1. Al₄NAs₃ in Amm2, +1% (010) biaxial strain: r2SCAN-L energy relative to the unstrained structure 1.760 meV atom⁻¹, ⟨σ_∥⟩ (tension positive) 1.581 GPa
2. InSn in P4/mmm, ε_[100] = -1%, uniaxial: LDA (remark: doubtful: the k-mesh, or the interpolation on it, may be too coarse) energy relative to the unstrained structure 0.557 meV atom⁻¹, σ_uniaxial (tensile > 0) -0.853 GPa
3. Ta₆Te₃S in Amm2, ε_[010] = -3%, uniaxial: HSE06+D3(BJ) (remark: doubtful) energy relative to the unstrained structure 14.72 meV atom⁻¹
4. Mg₂BeZn₂Te₅ in I-4m2, under uniaxial strain of -2.4% in the [110] direction, other dimensions fixed: r2SCAN energy relative to the unstrained structure 3.527 meV atom⁻¹, σ_uniaxial (tensile > 0) -1.548 GPa
5. B3 magnesium selenide, +2.4% (001) biaxial strain: PBEsol energy relative to the unstrained structure 3.338 meV atom⁻¹, ⟨σ_∥⟩ (tension positive) 0.854 GPa
6. AlCu in P6/mmm, ε_[1-100] = +1.2%, uniaxial: SevenNet-0 (machine-learned potential) energy relative to the unstrained structure 0.665 meV atom⁻¹, σ_uniaxial (tensile > 0) 1.143 GPa
7. Cd₂SSe in I4₁/amd, (001) biaxial strain, ε_∥ = +1.5%, ε_⊥ = 0: r2SCAN energy relative to the unstrained structure 5.029 meV atom⁻¹, ⟨σ_∥⟩ (tension positive) 2.372 GPa
8. CoIrGe2 in Pmn21, +1% uniaxial strain along [010]: PET-MAD-S 1.6 (machine-learned potential) energy relative to the unstrained structure 1.143 meV atom⁻¹, σ_uniaxial (tensile > 0) 2.394 GPa